When BiHfGe2O8 (space group I-4m2) is calculated with DFT (r2SCAN), the N(E_F) with SOC is 0.19 per eV per atom.